Computed values

Within r2SCAN+U, orthorhombic UMoO5 (Pcca, orthorhombic) is found to have a modulus of elasticity in shear of 69.2 GPa, a Young's modulus of 182 GPa, a Poisson's ratio (μ) of 0.32, a density of 7.02 g/cc, a hydrostatic bulk modulus of 164 GPa and a universal anisotropy of 1.5.
Within r2SCAN+D3(BJ), monoclinic arsenic(III) telluride (uniaxial [001] strain of -4.5%) is found to have a minimum optical phonon frequency ω_min at the Γ point (imaginary modes negative) of 44.06 cm⁻¹.
monoclinic CuGaSeS (Cc, monoclinic) was studied in DFT-r2SCAN, where its phonon cut-off frequency ν_max equals 367 cm⁻¹, its maximum ωLO(Γ) equals 367 cm⁻¹, its phonon band centre equals 186 cm⁻¹, its ΘD from the first moment of the phonon DOS equals 356 K, its maximum phonon gap equals 26 cm⁻¹ and its zero-point energy equals 34.5 meV/atom.
Within DFT-r2SCAN, the (110) face of tetragonal Ag2GaBSe4 (I-4, tetragonal) is found to have a surface formation energy of 0.55 J m⁻².
rhombohedral Ca2Au12Zn5 (R-3m, rhombohedral) was studied in DFT-r2SCAN, where its R(450 nm) equals 61 %, its R(550 nm) equals 77 %, its R(633 nm) equals 81 % and its R(650 nm) equals 81 %.
Within HSE06+SOC, InAs0.9375P0.0625/InAs0.6875P0.3125 on InAs(001) is found to have an electron barrier from InAs0.9375P0.0625 into InAs0.6875P0.3125 of 0.112 eV, a hole barrier from InAs0.9375P0.0625 into InAs0.6875P0.3125 of 0.059 eV, a calculated band gap of InAs0.9375P0.0625 of 0.340 eV and a calculated band gap of InAs0.6875P0.3125 of 0.511 eV.
LiBiNiF6 (P42nm) was studied in r2SCAN+U, where its E(VB) − E(VB−1) in the spin channel of the valence-band maximum equals 0.00 eV.
A N(O) center in tetragonal lead(II) tellurite (P4_1, tetragonal) (4a site at (0.06, 0.88, 0.95)) was studied in r2SCAN with HSE06 band edges, where its number of unpaired electrons (q = +2) equals 1, its number of unpaired electrons (q = +1) equals 0.00 and its number of unpaired electrons (q = -1) equals 0.00.
Within DFT-r2SCAN, Sc2In2Al3N7 (Cm) (-0.8% uniaxial strain along [010]) is found to have a cell volume per atom of 10.5 Å^3/atom.
Within DFT-HSE06, hexagonal SrAs (P-6m2, hexagonal) is found to have a high-frequency relative permittivity of 7.92, a RI of 2.81, a birefringence magnitude of 1.046, a reflectance in the transparent region below the gap of 0.226 and an optical polarizability of 10.2 Å³ per formula unit.
Within DFT-r2SCAN, tetragonal Ta2Nb5Al (I4/mmm, tetragonal) is found to have an electric field gradient (EFG) Vzz at tantalum nuclei of 6.01 ×10²¹ V/m², an EFG asymmetry parameter η at the Ta site of 0.00, an unsigned quadrupole coupling constant (QCC) of Ta of 460 MHz, a highest zero-field quadrupole resonance frequency of the Ta nuclei of 98.7 MHz, an electric field gradient (EFG) Vzz at aluminum nuclei of 0.25 ×10²¹ V/m² and an EFG asymmetry parameter η at the Al site of 0.00.
Within r2SCAN+rVV10, CuBr2 (C2/m) (at 300 K) is found to have a median vg of heat-carrying phonons along the κ_max direction of 2.8 km s⁻¹ and a median relaxation time τ of the heat carriers in the direction of maximum thermal conductivity of 6.4 ps.
Within DFT-r2SCAN, trigonal Y3Zn2Al (P-3m1, trigonal) (remark: metallic, and in good metals electrons carry most of the heat) is found to have a B/G of 1.56, a longitudinal speed of sound of 4.89 km s⁻¹, a speed of sound (transverse waves) of 2.87 km s⁻¹, a mean acoustic wave velocity of 3.18 km s⁻¹, a Debye temp. of 333 K and a minimum phonon thermal conductivity of 0.73 W/m·K.
A H(i) center in rhombohedral HgIn4P4S (R3m, rhombohedral) was studied in DFT-HSE06, where its (0/+) level relative to the valence band maximum equals 1.17 eV and its donor ionization energy (0/+) equals 0.00 eV.
monoclinic Cu2ZnSiTe2S2 (C2, monoclinic) was studied in HSE06+SOC, where its electrical conductivity per relaxation time σ/τ of the undoped material at 900 K equals 0.00019 ×10¹⁸ per Ω m s.
Within DFT-r2SCAN, RaIn2O4 (P21/m) is found to have an electric field gradient (EFG) Vzz at radium nuclei of -16.5 ×10²¹ V/m² and an EFG asymmetry parameter η at the Ra site of 0.33.
Within DFT-r2SCAN, orthorhombic MoIrP (Pnma, orthorhombic) is found to have an electric field gradient (EFG) Vzz at molybdenum nuclei of -13.3 ×10²¹ V/m², an EFG asymmetry parameter η at the Mo site of 0.48, an unsigned quadrupole coupling constant (QCC) of Mo of 7.10 MHz, a highest zero-field quadrupole resonance frequency of the Mo nuclei of 2.05 MHz, an electric field gradient (EFG) Vzz at phosphorus nuclei of 4.66 ×10²¹ V/m² and an EFG asymmetry parameter η at the P site of 0.94.
monoclinic Na4PdTi3S8 (Pm, monoclinic) was studied in DFT-r2SCAN, where its cell volume per atom equals 18.5 Å^3/atom.
Within DFT-r2SCAN, tetragonal La2Pt4Al3Si (P-4m2, tetragonal) (remark: elastically unstable) is found to have a second-order elastic constant C11 of 188 GPa, a second-order elastic constant C12 of 70.6 GPa, a second-order elastic constant C13 of 121 GPa, a second-order elastic constant C33 of 174 GPa, a second-order elastic constant C44 of 55.3 GPa and a second-order elastic constant C66 of -6.7 GPa.
Within DFT-r2SCAN, tetragonal V5Mn4Fe (P4/mmm, tetragonal) is found to have an electric field gradient (EFG) Vzz at iron nuclei of 0.11 ×10²¹ V/m² and an EFG asymmetry parameter η at the Fe site of 0.00.
As measured, BaGa2SiSe6 (trigonal, R3) has a density of 4.984 g/cm³ (X-ray density). Within r2SCAN+rVV10, triclinic BaGa2SiSe6 (P1, triclinic) is found to have a convex hull distance ΔE_hull of 0.0 meV/atom, a cohesive energy per atom of 3.99 eV/atom and a density of 4.94 g/cc.
monoclinic MgZn2Se3 (Cc, monoclinic) was studied in DFT-r2SCAN, where its density equals 4.55 g/cc, its energy above the convex hull of competing phases equals 12 meV/atom and its cohesive energy per atom equals 3.08 eV/atom.
ScSb (Pm-3m) was studied in DFT-r2SCAN, where its Re εr at 633 nm wavelength equals 5.2 and its imaginary permittivity ε″ at 633 nm equals 17.
orthorhombic K3AuSn4 (Pmmn, orthorhombic) was studied in DFT-r2SCAN, where its frequency ω of the strongest infrared-active mode equals 87 cm⁻¹, its absolute infrared intensity of the most intense band equals 137 km/mol, its summed IR intensity ΣI_IR equals 464 km/mol and its highest infrared-active longitudinal optical mode frequency equals 182 cm⁻¹.